First-principles data

1. LiNi₄O₅ in C2/m: r²SCAN lead of parallel spins over the best other order -49.4 meV per magnetic atom